Calculated properties

formula  symmetry  case  method  remark  result
tetragonal Al3NiCoTi  I4/mmm  -  r²SCAN  doubtful: the cells may be in different spin or electronic states, so their differences needn't come from the stated change  mean density of states in a window of roughly ±0.4 eV centred on E_F 0.438 states/eV per atom; ΔE_mix vs. P4/mmm TiNi2Al3 and P4/mmm TiCo2Al3 -7.097 meV atom⁻¹
rhombohedral ordered Mo0.5W0.5B2  R3m  superlattice with a 1 + 1 repeat  r²SCAN  -  mean density of states in a window of roughly ±0.4 eV centred on E_F 0.276 states/eV per atom